Computed values

At the r2SCAN+U level, trigonal TlMgUBr6 in P-31c shows a dNN(Mg–Br) of 2.70 Å, a dNN(U–Br) of 2.93 Å and a dNN(Tl–Br) of 3.33 Å. At the r2SCAN level, tetragonal Y3C5 in P4/mmm shows a nearest-neighbour spacing d(C–C) of 1.34 Å and a dNN(Y–C) of 2.27 Å. At the r2SCAN+U+rVV10 level, trigonal BaAgMnCl6 in P-31c shows a dNN(Mn–Cl) of 2.46 Å, a dNN(Ag–Cl) of 2.67 Å and a dNN(Ba–Cl) of 3.06 Å. At the r2SCAN level, hexagonal Nb2Ni3Si in P6_3/mmc shows a dNN(Ni–Si) of 2.37 Å and a dNN(Nb–Ni) of 2.76 Å. At the r2SCAN level, BaCaPt in P4/nmm shows a dNN(Ca–Pt) of 3.00 Å and a dNN(Ba–Pt) of 3.35 Å. According to r2SCAN+U, K3Cr(CO3)(PO4) in P21/m has a dNN(C–O) of 1.28 Å, a dNN(P–O) of 1.52 Å, a dNN(Cr–O) of 2.02 Å and a dNN(K–O) of 2.58 Å. At the r2SCAN level, tetragonal La3YGa4 in P4/mmm shows a dNN(Y–Ga) of 3.08 Å and a dNN(La–Ga) of 3.25 Å. At the r2SCAN level, L12 FePd3 shows a dNN(Fe–Pd) of 2.73 Å. At the r2SCAN+U level, monoclinic LiFeWO4Cl in P2_1/m shows a dNN(W–O) of 1.75 Å, a dNN(Fe–O) of 2.02 Å, a dNN(Li–O) of 2.08 Å and a dNN(Fe–Cl) of 2.51 Å. At the r2SCAN+rVV10 level, tetragonal CuIn5Se4S4 in P-42m shows a dNN(Cu–S) of 2.31 Å, a dNN(In–S) of 2.45 Å and a dNN(In–Se) of 2.60 Å. At the r2SCAN level, Ca3Fe2Ni4 in C2/m shows a dNN(Fe–Ni) of 2.35 Å, a nearest-neighbour spacing d(Ni–Ni) of 2.39 Å and a dNN(Ca–Ni) of 2.88 Å. According to r2SCAN+rVV10, Cs2LiRhCl6 in P-3m1 has a dNN(Rh–Cl) of 2.36 Å, a dNN(Li–Cl) of 2.51 Å and a dNN(Cs–Cl) of 3.55 Å. According to r2SCAN+rVV10, monoclinic Cs3In2P3 in P2_1/m has a dNN(In–P) of 2.55 Å and a dNN(Cs–P) of 3.49 Å. At the r2SCAN level, monoclinic Sc4Mn2Ga3C3 in C2/c shows a dNN(Mn–C) of 2.04 Å, a dNN(Sc–C) of 2.23 Å and a nearest-neighbour spacing d(Ga–Ga) of 2.59 Å. At the r2SCAN level, Ca3PdSi3 in C2/m shows a nearest-neighbour spacing d(Si–Si) of 2.42 Å, a dNN(Pd–Si) of 2.54 Å and a dNN(Ca–Si) of 3.03 Å. According to r2SCAN+rVV10, monoclinic Fr2Mg2Te3 in C2/m has a dNN(Mg–Te) of 2.70 Å and a dNN(Fr–Te) of 3.76 Å. At the r2SCAN level, monoclinic CaRhO3 in P2_1/m shows a dNN(Rh–O) of 1.93 Å and a dNN(Ca–O) of 2.32 Å. According to r2SCAN, orthorhombic Au6ZnAl2 in Fmmm has a dNN(Au–Al) of 2.68 Å and a dNN(Au–Zn) of 2.70 Å. At the r2SCAN level, BaY2PdO5 in P4/mbm shows a dNN(Pd–O) of 2.00 Å, a dNN(Y–O) of 2.22 Å and a dNN(Ba–O) of 2.93 Å. According to r2SCAN+rVV10, monoclinic PaTeI2 in Cm has a dNN(Pa–Te) of 3.05 Å and a dNN(Pa–I) of 3.11 Å. According to r2SCAN, monoclinic LaY2Pd4Ga2 in C2/m has a dNN(Pd–Ga) of 2.59 Å, a dNN(Y–Pd) of 2.84 Å and a dNN(La–Pd) of 3.05 Å. At the r2SCAN level, orthorhombic scandium molybdate (Sc2Mo3O12) in Pbcn shows a dNN(Mo–O) of 1.76 Å and a dNN(Sc–O) of 2.07 Å. According to r2SCAN, PdScF6 in P-1 has a dNN(Pd–F) of 1.96 Å and a dNN(Sc–F) of 1.97 Å. According to r2SCAN, orthorhombic Sr3CuZn2 in Pnma has a dNN(Cu–Zn) of 2.55 Å and a dNN(Sr–Cu) of 3.19 Å. According to r2SCAN, cubic PdIn2 in Fm-3m has a dNN(Pd–In) of 2.77 Å. At the r2SCAN level, orthorhombic Mg2PdCuGe2 in Ibam shows a dNN(Cu–Ge) of 2.51 Å, a dNN(Pd–Ge) of 2.58 Å and a dNN(Mg–Ge) of 2.73 Å. According to r2SCAN, LaPt2Al5 in Immm has a dNN(Pt–Al) of 2.38 Å and a dNN(La–Pt) of 3.32 Å. At the r2SCAN level, cubic CaPd4Bi in F-43m shows a nearest-neighbour spacing d(Pd–Pd) of 2.70 Å, a dNN(Ca–Pd) of 3.17 Å and a dNN(Pd–Bi) of 3.17 Å. According to r2SCAN, Hf3Cu4 in I4/mmm has a nearest-neighbour spacing d(Cu–Cu) of 2.61 Å and a dNN(Hf–Cu) of 2.70 Å. At the r2SCAN level, tetragonal BaB2Se4 in I4/m shows a dNN(B–Se) of 2.07 Å and a dNN(Ba–Se) of 3.33 Å. At the r2SCAN+rVV10 level, monoclinic C15H16N2O5 in P2_1 shows a dNN(H–O) of 0.99 Å, a dNN(H–N) of 1.03 Å, a dNN(C–H) of 1.08 Å, a dNN(O–N) of 1.23 Å, a dNN(C–O) of 1.25 Å and a nearest-neighbour spacing d(C–C) of 1.38 Å. At the r2SCAN level, cubic MnTeS in F-43m shows a dNN(Mn–S) of 2.34 Å and a dNN(Mn–Te) of 2.73 Å.